Calculated properties

Q: What does r²SCAN with spin–orbit coupling give for ThSiSe (I4/mmm, #139) (remark: The undoped crystal's own electrons and holes change the coefficient by 10 μV/K or more up to 10²⁰ per cm³ at 300 K, up to 10²¹ at 600 K and up to 10²¹ at 900 K, and the second set's often at heavier doping and lower temperature too. Those values hang on the overlap, and on giving electrons and holes the same relaxation time. r2SCAN can close a real gap. HSE06 gives these bands no gap)?
A: The undoped Seebeck coefficient (900 K) is 24 μV/K.

Task: estimate the r²SCAN with spin–orbit coupling result for BiAuSeS (R3m) (remark: The undoped crystal's own electrons and holes change the coefficient by 10 μV/K or more up to 10¹⁹ per cm³ at 600 K and up to 10²⁰ at 900 K, and the second set's often at heavier doping and lower temperature too. Those values, of which some even have their sign reversed, hang on the gap, and on giving electrons and holes the same relaxation time. r2SCAN usually makes a gap too narrow. HSE06 gives these bands a gap of 0.71 eV).
Answer: undoped Seebeck coefficient (300 K) -242 μV/K, undoped Seebeck coefficient (600 K) -89 μV/K and undoped Seebeck coefficient (900 K) -36 μV/K

Q: What does r²SCAN with spin–orbit coupling give for Sn2Zn2As3P (C2, #5) (remark: The undoped crystal's own electrons and holes change the coefficient by 10 μV/K or more up to 10¹⁸ per cm³ at 600 K and up to 10¹⁹ at 900 K, and the second set's often at heavier doping and lower temperature too. Those values hang on the gap, and on giving electrons and holes the same relaxation time. r2SCAN usually makes a gap too narrow. HSE06 gives these bands a gap of 0.95 eV)?
A: The undoped Seebeck coefficient (third, 300 K) is -761 μV/K, the undoped Seebeck coefficient (third, 600 K) is -355 μV/K and the undoped Seebeck coefficient (third, 900 K) is -232 μV/K.

Task: estimate the r²SCAN with spin–orbit coupling result for ilmenite-type AgSbO3 (remark: The undoped crystal's own electrons and holes change the coefficient by 10 μV/K or more up to 10¹⁹ per cm³ at 600 K and up to 10²⁰ at 900 K, and the second set's often at heavier doping and lower temperature too. Those values, of which some even have their sign reversed, hang on the gap, and on giving electrons and holes the same relaxation time. r2SCAN usually makes a gap too narrow. HSE06 gives these bands a gap of 1.79 eV).
Answer: undoped Seebeck coefficient (a, 600 K) -436 μV/K, undoped Seebeck coefficient (a, 900 K) -298 μV/K, undoped Seebeck coefficient (c, 600 K) -328 μV/K and undoped Seebeck coefficient (c, 900 K) -229 μV/K

Q: What does HSE06 with spin–orbit coupling give for Ag6SbAsS6 (R3, #146)?
A: The undoped Seebeck coefficient (a, 900 K) is 142 μV/K and the undoped Seebeck coefficient (c, 900 K) is -511 μV/K.

Q: What does HSE06 with spin–orbit coupling give for In2Ca4N (I41/amd, #141)?
A: The undoped Seebeck coefficient (a, 300 K) is 6 μV/K, the undoped Seebeck coefficient (a, 600 K) is 15 μV/K, the undoped Seebeck coefficient (a, 900 K) is 22 μV/K and the undoped Seebeck coefficient (c, 900 K) is 18 μV/K.

Q: What does r²SCAN with spin–orbit coupling give for AlMgY (P-62m, #189) (remark: The undoped crystal's own electrons and holes change the coefficient by 10 μV/K or more up to 10²¹ per cm³ at 300 K, up to 10²¹ at 600 K and up to 10²¹ at 900 K, and the second set's often at heavier doping and lower temperature too. Those values, of which some even have their sign reversed, hang on the overlap, and on giving electrons and holes the same relaxation time. r2SCAN can close a real gap. HSE06 gives these bands no gap)?
A: The undoped Seebeck coefficient (a, 300 K) is -14 μV/K, the undoped Seebeck coefficient (a, 600 K) is -24 μV/K, the undoped Seebeck coefficient (a, 900 K) is -24 μV/K, the undoped Seebeck coefficient (c, 300 K) is -19 μV/K, the undoped Seebeck coefficient (c, 600 K) is -28 μV/K and the undoped Seebeck coefficient (c, 900 K) is -24 μV/K.

Task: estimate the r²SCAN with spin–orbit coupling result for In2GeSe4 (C2/m, #12) (remark: The undoped crystal's own electrons and holes change the coefficient by 10 μV/K or more up to 10¹⁹ per cm³ at 600 K and up to 10²⁰ at 900 K, and the second set's often at heavier doping and lower temperature too. Those values, of which some even have their sign reversed, hang on the gap, and on giving electrons and holes the same relaxation time. r2SCAN usually makes a gap too narrow. HSE06 gives these bands a gap of 0.56 eV).
Answer: undoped Seebeck coefficient (third, 300 K) -426 μV/K, undoped Seebeck coefficient (third, 600 K) -267 μV/K and undoped Seebeck coefficient (third, 900 K) -218 μV/K

Q: What does HSE06 with spin–orbit coupling give for IrS2 (Pnma, #62)?
A: The undoped Seebeck coefficient (900 K) is 101 μV/K.

Q: What does HSE06 with spin–orbit coupling give for Zr2Pd2InSb (I-42d)?
A: The undoped Seebeck coefficient (a, 300 K) is -364 μV/K, the undoped Seebeck coefficient (a, 600 K) is -188 μV/K, the undoped Seebeck coefficient (a, 900 K) is -146 μV/K, the undoped Seebeck coefficient (c, 300 K) is -445 μV/K, the undoped Seebeck coefficient (c, 600 K) is -324 μV/K and the undoped Seebeck coefficient (c, 900 K) is -270 μV/K.

Q: What does r²SCAN with spin–orbit coupling give for GaSr2GeP (P21/m, #11) (remark: The undoped crystal's own electrons and holes change the coefficient by 10 μV/K or more up to 10¹⁸ per cm³ at 300 K, up to 10¹⁹ at 600 K and up to 10²⁰ at 900 K, and the second set's often at heavier doping and lower temperature too. Those values hang on the gap, and on giving electrons and holes the same relaxation time. r2SCAN usually makes a gap too narrow. HSE06 gives these bands a gap of 0.39 eV)?
A: The undoped Seebeck coefficient (300 K) is 87 μV/K, the undoped Seebeck coefficient (600 K) is 56 μV/K and the undoped Seebeck coefficient (900 K) is 44 μV/K.

Task: estimate the HSE06 with spin–orbit coupling result for Ca5As4 (Cmce, #64).
Answer: undoped Seebeck coefficient (a, 600 K) 563 μV/K, undoped Seebeck coefficient (a, 900 K) 407 μV/K, undoped Seebeck coefficient (b, 600 K) -134 μV/K, undoped Seebeck coefficient (b, 900 K) -157 μV/K, undoped Seebeck coefficient (c, 600 K) -29 μV/K and undoped Seebeck coefficient (c, 900 K) -67 μV/K

Q: What does r²SCAN with spin–orbit coupling give for Y2CF2 (P-3m1, #164) (remark: The undoped crystal's own electrons and holes change the coefficient by 10 μV/K or more up to 10¹⁸ per cm³ at 900 K, and the second set's often at heavier doping and lower temperature too. Those values hang on the gap, and on giving electrons and holes the same relaxation time. r2SCAN usually makes a gap too narrow. HSE06 gives these bands a gap of 1.94 eV)?
A: The undoped Seebeck coefficient (a, 900 K) is -510 μV/K and the undoped Seebeck coefficient (c, 900 K) is -838 μV/K.

Task: estimate the HSE06 with spin–orbit coupling result for SnCdAg2Se3S (Cm, #8).
Answer: undoped Seebeck coefficient (600 K) -458 μV/K and undoped Seebeck coefficient (900 K) -310 μV/K

Task: estimate the r²SCAN with spin–orbit coupling result for Bi2Ni4Ti3Sb2 (I-42m, #121) (remark: The undoped crystal's own electrons and holes change the coefficient by 10 μV/K or more up to 10¹⁹ per cm³ at 600 K and up to 10²⁰ at 900 K, and the second set's often at heavier doping and lower temperature too. Those values, of which some even have their sign reversed, hang on the gap, and on giving electrons and holes the same relaxation time. HSE06 gives these bands a gap of 0.63 eV).
Answer: undoped Seebeck coefficient (a, 300 K) 630 μV/K, undoped Seebeck coefficient (a, 600 K) 229 μV/K, undoped Seebeck coefficient (a, 900 K) 75 μV/K, undoped Seebeck coefficient (c, 300 K) -1094 μV/K, undoped Seebeck coefficient (c, 600 K) -576 μV/K and undoped Seebeck coefficient (c, 900 K) -344 μV/K

Q: What does r²SCAN with spin–orbit coupling give for kravtsovite (Ag2PdS) (remark: The undoped crystal's own electrons and holes change the coefficient by 10 μV/K or more up to 10²¹ per cm³ at 300 K, up to 10²¹ at 600 K and up to 10²¹ at 900 K, and the second set's often at heavier doping and lower temperature too. Those values, of which some even have their sign reversed, hang on the overlap, and on giving electrons and holes the same relaxation time. r2SCAN can close a real gap. HSE06 gives these bands no gap)?
A: The undoped Seebeck coefficient (300 K) is -1 μV/K, the undoped Seebeck coefficient (600 K) is -3 μV/K and the undoped Seebeck coefficient (900 K) is -7 μV/K.